When SbOF (space group Cc) is calculated with DFT-PBE, the unit cell volume (Z = 8) is 449.8 Å³.
We ran PET-OMat-S (machine-learned potential) on Ni3Ir2 (space group I4/mmm) and found that its conventional cell volume (Z = 2) is 123.8 Å³.
When Ag2KRbTe2 (space group C2/m) is calculated with DFT-PBEsol, the unit-cell volume is 384.5 Å³, the number of formula units Z is 2 and the volume per atom is 32.04 Å³.
We ran DFT-r2SCAN on Rh2Si (space group Pnma) and found that its unit cell volume is 157.6 Å³ and its number of atoms in the cell is 12.